Simulation summary

r²SCAN run on orthorhombic Sn₂AlSr₂ (Ibam, no. 72) finished: interband ε2 (0.5 eV) = 21, interband ε2 (0.75 eV) = 20, interband ε2 (1 eV) = 8.3, interband ε2 (1.25 eV) = 6.5, interband ε2 (1.5 eV) = 9.4, interband ε2 (2 eV) = 10
r²SCAN+rVV10 run on monoclinic NiNbS₂ (P2₁/c, no. 14) finished: interband ε2 (3 eV) = 11, interband ε2 (5 eV) = 6.1
r²SCAN run on triclinic Al₄Ga₅Zn₂ (P-1, no. 2) finished: interband ε2 (3 eV) = 5.5, interband ε2 (5 eV) = 1.0
r²SCAN run on orthorhombic Zn₅Ni₅La₂ (Pmmm, no. 47) finished: interband ε2 (3 eV) = 9.0, interband ε2 (5 eV) = 6.4
r²SCAN run on monoclinic Ga₃Cu₂Mg₄ (C2/m, no. 12) finished: interband ε2 (0.5 eV) = 83, interband ε2 (0.75 eV) = 57, interband ε2 (1 eV) = 48, interband ε2 (1.25 eV) = 43, interband ε2 (1.5 eV) = 29, interband ε2 (2 eV) = 24
r²SCAN run on tetragonal Zr₂ScP₂ (P4/mbm, no. 127) finished: interband ε2 (0.5 eV) = 34, interband ε2 (0.75 eV) = 32, interband ε2 (1 eV) = 36, interband ε2 (1.25 eV) = 27, interband ε2 (1.5 eV) = 25, interband ε2 (2 eV) = 16
r²SCAN run on hexagonal Ni₅Sc (P6/mmm, no. 191) finished: interband ε2 (0.5 eV) = 94, interband ε2 (0.75 eV) = 62, interband ε2 (1 eV) = 43, interband ε2 (1.25 eV) = 34, interband ε2 (1.5 eV) = 27, interband ε2 (2 eV) = 23
r²SCAN run on tetragonal RuAcPN (P4/nmm, no. 129) finished: interband ε2 (0.5 eV) = 0.55, interband ε2 (0.75 eV) = 0.61, interband ε2 (1 eV) = 0.81, interband ε2 (1.25 eV) = 3.1, interband ε2 (1.5 eV) = 3.7, interband ε2 (2 eV) = 5.7
r²SCAN run on tetragonal Sn₂CuZr (P4/nmm, no. 129) finished: interband ε2 (3 eV) = 21, interband ε2 (5 eV) = 11
r²SCAN run on orthorhombic Rh₅W (Amm2, no. 38) finished: interband ε2 (0.5 eV) = 146, interband ε2 (0.75 eV) = 83, interband ε2 (1 eV) = 64, interband ε2 (1.25 eV) = 59, interband ε2 (1.5 eV) = 51, interband ε2 (2 eV) = 42
r²SCAN+rVV10 run on hexagonal La₁₀Sb₃Te₃ (P-62m, no. 189) finished: interband ε2 (0.5 eV) = 40, interband ε2 (0.75 eV) = 35, interband ε2 (1 eV) = 31, interband ε2 (1.25 eV) = 22, interband ε2 (1.5 eV) = 16, interband ε2 (2 eV) = 7.8
r²SCAN run on orthorhombic CrW₃B₂ (Fmm2, no. 42) finished: interband ε2 (3 eV) = 21, interband ε2 (5 eV) = 13